TcO3F (P21/c) by r²SCAN+rVV10 and r²SCAN → electron–LO-phonon coupling constant αe 5.05, electron polaron binding energy 238 meV, polaronic electron mass 17 mₑ, mean energy of the longitudinal polar phonons 43 meV
Cu3TaTeSe3 (R3m) by DFT-r2SCAN → electron–LO-phonon coupling constant αe 0.126, electron polaron binding energy 3.5 meV, polaronic electron mass 1.1 mₑ, hole–LO-phonon Fröhlich coupling αh 0.091, hole-polaron binding energy Eb 2.6 meV, m_pol (holes) 0.63 mₑ
ordered In1.5Ga0.5O3 (Ia-3) by DFT-r2SCAN → electron–LO-phonon coupling constant αe 0.924, electron polaron binding energy 66 meV, polaronic electron mass 0.25 mₑ, mean energy of the longitudinal polar phonons 71 meV
γ-BaAlF5 by DFT-r2SCAN → electron–LO-phonon coupling constant αe 5.16, electron polaron binding energy 211 meV, polaronic electron mass 2.2 mₑ, hole–LO-phonon Fröhlich coupling αh 24.3, mean energy of the longitudinal polar phonons 38 meV
sillenite Bi12GeO20 by DFT-r2SCAN → electron–LO-phonon coupling constant αe 2.63, electron polaron binding energy 124 meV, hole–LO-phonon Fröhlich coupling αh 2.94, hole-polaron binding energy Eb 139 meV, m_pol (holes) 2.5 mₑ, mean energy of the longitudinal polar phonons 46 meV
Ta4Ir5Sb5 (tantalum iridium antimonide) (I-4) by DFT-r2SCAN → electron–LO-phonon coupling constant αe 0.302, electron polaron binding energy 8.3 meV, polaronic electron mass 0.63 mₑ, hole–LO-phonon Fröhlich coupling αh 0.352, hole-polaron binding energy Eb 9.7 meV, m_pol (holes) 0.80 mₑ
Ba2ErCl7 (barium erbium chloride) (P21/c) by r²SCAN+rVV10 and r²SCAN → electron–LO-phonon coupling constant αe 10.9, mean energy of the longitudinal polar phonons 25 meV
BaSi7N10 (Pc) by DFT-r2SCAN → electron–LO-phonon coupling constant αe 2.76, electron polaron binding energy 149 meV, polaronic electron mass 1.4 mₑ, hole–LO-phonon Fröhlich coupling αh 5.17, hole-polaron binding energy Eb 292 meV
ordered Ba0.4Sr0.4Ca0.2TiO3 (Pm) by DFT-r2SCAN → electron–LO-phonon coupling constant αe 2.39, electron polaron binding energy 188 meV, mean energy of the longitudinal polar phonons 78 meV
Dy2O3 (dysprosium oxide) (Ia-3) by DFT-r2SCAN → electron–LO-phonon coupling constant αe 1.83, electron polaron binding energy 131 meV, polaronic electron mass 0.70 mₑ, mean energy of the longitudinal polar phonons 70 meV
SbAs3Se6 (P21/m) by r²SCAN+rVV10 and r²SCAN → electron–LO-phonon coupling constant αe 0.797, electron polaron binding energy 13 meV, polaronic electron mass 0.29 mₑ, hole–LO-phonon Fröhlich coupling αh 1.17, hole-polaron binding energy Eb 20 meV, m_pol (holes) 0.70 mₑ
Sr3Al2N4 (strontium aluminum nitride) (C2/c) by DFT-r2SCAN → electron–LO-phonon coupling constant αe 2.26, electron polaron binding energy 131 meV, polaronic electron mass 1.7 mₑ, hole–LO-phonon Fröhlich coupling αh 2.63, hole-polaron binding energy Eb 153 meV
ScTaO4 (scandium tantalum oxide) (P21/c) by DFT-r2SCAN → electron–LO-phonon coupling constant αe 2.40, electron polaron binding energy 193 meV, polaronic electron mass 1.3 mₑ, hole–LO-phonon Fröhlich coupling αh 4.00, hole-polaron binding energy Eb 327 meV, m_pol (holes) 6.1 mₑ
CF-type CaAl2O4 by DFT-r2SCAN → electron–LO-phonon coupling constant αe 2.58, electron polaron binding energy 251 meV, polaronic electron mass 1.7 mₑ, hole–LO-phonon Fröhlich coupling αh 4.26, hole-polaron binding energy Eb 427 meV, mean energy of the longitudinal polar phonons 94 meV
NaSm3GeS7 (P63) by DFT-r2SCAN → electron–LO-phonon coupling constant αe 1.68, electron polaron binding energy 55 meV, polaronic electron mass 1.1 mₑ, hole–LO-phonon Fröhlich coupling αh 2.24, hole-polaron binding energy Eb 74 meV, m_pol (holes) 2.2 mₑ
Ca2CuZn2As3 (calcium copper zinc arsenide) (P63/mmc) by DFT-r2SCAN → electron–LO-phonon coupling constant αe 0.397, electron polaron binding energy 11 meV, polaronic electron mass 0.19 mₑ, hole–LO-phonon Fröhlich coupling αh 0.414, hole-polaron binding energy Eb 12 meV, m_pol (holes) 0.30 mₑ
ZnPSeS2 (C2/m) by r²SCAN+rVV10 and r²SCAN → electron–LO-phonon coupling constant αe 1.02, electron polaron binding energy 24 meV, polaronic electron mass 0.32 mₑ, hole–LO-phonon Fröhlich coupling αh 1.66, hole-polaron binding energy Eb 40 meV, m_pol (holes) 0.96 mₑ
Ba5B4O10F2 (C2/c) by DFT-r2SCAN → electron–LO-phonon coupling constant αe 4.40, electron polaron binding energy 191 meV, polaronic electron mass 2.5 mₑ, hole–LO-phonon Fröhlich coupling αh 12.5, mean energy of the longitudinal polar phonons 40 meV
Cd2Si2As3P (C2) by DFT-r2SCAN → electron–LO-phonon coupling constant αe 0.137, electron polaron binding energy 4.2 meV, polaronic electron mass 0.14 mₑ, hole–LO-phonon Fröhlich coupling αh 0.194, hole-polaron binding energy Eb 5.8 meV, m_pol (holes) 0.22 mₑ
BiCu3S3 (bismuth copper sulfide) (P212121) by DFT-r2SCAN → electron–LO-phonon coupling constant αe 0.686, electron polaron binding energy 14 meV, polaronic electron mass 1.0 mₑ, hole–LO-phonon Fröhlich coupling αh 0.788, hole-polaron binding energy Eb 17 meV, m_pol (holes) 1.3 mₑ
Cu3NbSeS3 (R3m) by DFT-r2SCAN → electron–LO-phonon coupling constant αe 0.137, electron polaron binding energy 6.4 meV, polaronic electron mass 1.2 mₑ, hole–LO-phonon Fröhlich coupling αh 0.115, hole-polaron binding energy Eb 5.4 meV, m_pol (holes) 0.89 mₑ
GaPSe3S (P1) by r²SCAN+rVV10 and r²SCAN → electron–LO-phonon coupling constant αe 0.916, electron polaron binding energy 26 meV, polaronic electron mass 0.83 mₑ, hole–LO-phonon Fröhlich coupling αh 0.887, hole-polaron binding energy Eb 25 meV, m_pol (holes) 0.77 mₑ
CsHSO4 (P21/c) by DFT-r2SCAN → electron–LO-phonon coupling constant αe 4.69, electron polaron binding energy 154 meV, polaronic electron mass 1.7 mₑ, hole–LO-phonon Fröhlich coupling αh 28.8, mean energy of the longitudinal polar phonons 31 meV
RbGeI3 (P212121) by r²SCAN+rVV10 and r²SCAN → electron–LO-phonon coupling constant αe 3.80, electron polaron binding energy 58 meV, hole–LO-phonon Fröhlich coupling αh 3.68, hole-polaron binding energy Eb 57 meV, m_pol (holes) 1.7 mₑ, mean energy of the longitudinal polar phonons 15 meV